Computed values

## cubic CdPo (F-43m)
r²SCAN+SOC results
cell volume: 312.1 Å³
number of formula units Z: 4
volume per atom: 39.01 Å³

## trigonal W<sub>3</sub>Re<sub>7</sub> (P3m1)
MACE-MPA-0 (machine-learned potential) results
cell volume (Z = 1): 154.7 Å³

## rhombohedral Tl<sub>3</sub>AsSe<sub>3</sub> (R3m)
HSEsol results
cell volume (hexagonal axes, 21 atoms): 599.8 Å³
volume per atom: 28.56 Å³

## cubic Tb<sub>4</sub>CuAl<sub>12</sub> (Im-3m)
DFT (r2SCAN) results
cell volume (Z = 2): 635.8 Å³

## monoclinic GaPON<sub>2</sub> (P2<sub>1</sub>)
DFT (r2SCAN) results
cell volume (Z = 2): 124.6 Å³

## Zr3In2Ga (P4/mmm)
DFT (PBEsol) results
cell volume (6 atoms): 121.4 Å³
volume per atom: 20.23 Å³

## monoclinic Y<sub>2</sub>H<sub>2</sub>Te<sub>3</sub>Se (Pm)
PET-OMAD-S+D3(BJ) (machine-learned potential) results
remark: doubtful: it relaxed to a cell whose proportions differ from the given one's by over 8%
cell volume (8 atoms): 199.4 Å³
volume per atom: 24.92 Å³

## hexagonal MoRu (P-6m2)
r²SCAN+SOC results
cell volume: 29.06 Å³
number of formula units Z: 1
volume per atom: 14.53 Å³

## tetragonal Ga<sub>2</sub>NAs (P-4m2)
revPBE results
cell volume (4 atoms): 71.47 Å³

## rhombohedral Li<sub>4</sub>MgRh<sub>3</sub>O<sub>8</sub> (R-3m)
DFT (r2SCAN) results
cell volume (hexagonal axes, 48 atoms): 443.0 Å³
volume per atom: 9.230 Å³

## tetragonal TiMn<sub>2</sub>Au<sub>2</sub> (I4/mmm)
DFT (r2SCAN) results
cell volume: 163.2 Å³
number of atoms in the cell: 10

## triclinic IrMo<sub>3</sub>Te<sub>5</sub> (P-1)
r²SCAN+rVV10 results
cell volume: 1474 Å³
number of atoms in the cell: 54

## rhombohedral Zr<sub>3</sub>N<sub>4</sub> (R-3m)
r²SCAN+SOC results
cell volume (hexagonal axes): 258.8 Å³
number of atoms in the cell: 21

## orthorhombic Ag<sub>2</sub>CdGeTeS<sub>3</sub> (Pmn2<sub>1</sub>)
DFT (r2SCAN) results
cell volume (Z = 2): 398.1 Å³

## orthorhombic HfAsTe (Immm)
r²SCAN+D4 results
cell volume (12 atoms): 267.4 Å³

## tetragonal ZrGeSb (P4/nmm)
DFT (PBEsol) results
cell volume (Z = 2): 123.4 Å³

## Zn2Sc6O (Fm-3m)
MACE-MPA-0 (machine-learned potential) results
cell volume (Z = 4): 678.5 Å³

## hexagonal Ca<sub>2</sub>EuPt<sub>3</sub>P<sub>3</sub> (P-62m)
DFT (PBE) results
cell volume (Z = 1): 184.1 Å³
volume per atom: 20.46 Å³

## rhombohedral BaLi<sub>2</sub>Ga (R-3m)
PET-OMAD-S (machine-learned potential) results
cell volume (hexagonal axes): 310.0 Å³
number of atoms in the cell: 12

## orthorhombic C<sub>14</sub>H<sub>6</sub>CuN<sub>7</sub> (C222<sub>1</sub>)
r²SCAN+rVV10 results
cell volume: 1455 Å³
number of formula units Z: 4

## Sc4Ir3 (R-3m)
r²SCAN+D4 results
cell volume (hexagonal axes, 21 atoms): 386.4 Å³

## monoclinic La<sub>2</sub>RhSi (P2<sub>1</sub>/m)
DFT (r2SCAN) results
cell volume: 201.4 Å³
number of formula units Z: 2

## monoclinic Rb<sub>4</sub>In<sub>4</sub>PoTe<sub>3</sub> (Cm)
PET-MAD-S 1.6 (machine-learned potential) results
cell volume: 957.7 Å³
number of atoms in the cell: 24

## rhombohedral Zr<sub>2</sub>FeOs<sub>3</sub> (R-3m)
DFT (PBE) results
cell volume (hexagonal axes): 293.9 Å³
number of formula units Z: 3
volume per atom: 16.33 Å³